Simulation summary

Calculations on delafossite InCuO<sub>2</sub> with PBEsol yield a maximum zone-centre phonon frequency ω<sub>max</sub> of the modelled cell of 658.8 cm⁻¹.
Calculations on orthorhombic C<sub>14</sub>H<sub>14</sub>CdN<sub>4</sub>O<sub>4</sub> (No. 45) with r2SCAN+rVV10 shifted to the HSE06 gap yield an index of refraction for a-polarized light (589 nm) of 1.80, an index of refraction for b-polarized light (589 nm) of 2.25 and a n (E ∥ c, λ = 589 nm) of 1.68.